Calculated properties

When In on Ga's site next to Mg on Ga's site in β-Ga2O3 (C2/m) is calculated with HSE, the net spin moment (charge +1) is 2 μB, the net spin moment (charge 0) is 1 μB and the net spin moment (charge -1) is 0 μB.

When V(O)–V(O) in monoclinic IGZO (#10) (ordered mixed crystal) is calculated with HSE (remark: v_O–v_O(+4) may not be converged), the net spin moment (charge +4) is 0 μB.